Computed values

compound; space group; functional; remark; result
HgZnS2; Cm; HSE06 + spin-orbit coupling; -; "intrinsic conductivity normalised by the scattering time τ along the axis of highest σ at 900 K 0.00044 ×10¹⁸ per Ω m s; electrical conductivity divided by relaxation time (undoped, second-best conducting axis, 900 K) 0.00041 ×10¹⁸ per Ω m s; intrinsic conductivity per relaxation time σ/τ at 900 K along the least conductive axis 0.00037 ×10¹⁸ per Ω m s"
CaIrIn4; Pmma; r²SCAN + spin-orbit coupling; The undoped crystal's own electrons and holes change the coefficient by 10 μV/K or more up to 10²¹ per cm³ at 300 K, up to 10²¹ at 600 K and up to 10²¹ at 900 K, and the second set's often at heavier doping and lower temperature too. Those values, of which some even have their sign reversed, hang on the overlap, and on giving electrons and holes the same relaxation time. HSE06 gives these bands no gap; "relaxation-time-normalized electrical conductivity of the undoped crystal parallel to the a axis at 300 K 140 ×10¹⁸ per Ω m s; relaxation-time-normalized electrical conductivity of the undoped crystal parallel to the a axis at 600 K 140 ×10¹⁸ per Ω m s; relaxation-time-normalized electrical conductivity of the undoped crystal parallel to the a axis at 900 K 140 ×10¹⁸ per Ω m s; undoped conductivity σ along lattice vector b divided by scattering time τ at 300 K 350 ×10¹⁸ per Ω m s; undoped conductivity σ along lattice vector b divided by scattering time τ at 600 K 350 ×10¹⁸ per Ω m s; undoped conductivity σ along lattice vector b divided by scattering time τ at 900 K 340 ×10¹⁸ per Ω m s"